DFT-r2SCAN predicts that In2 Mo1 O8 Se1 (space group No. 65) has a conventional cell volume of 289.3 Å³ and a number of atoms in the cell of 24.
DFT-PBEsol gives Br2 I4 Nb1 Tl2 (space group No. 139) a conventional cell volume (18 atoms) of 607.7 Å³ and a volume per atom of 33.76 Å³.
DFT-r2SCAN gives Ca2HfZrP4 (space group P2/m) a conventional cell volume (8 atoms) of 168.9 Å³.
DFT-r2SCAN predicts that Ba3 O5 Ti1 (space group No. 140) has a conventional cell volume (36 atoms) of 635.5 Å³.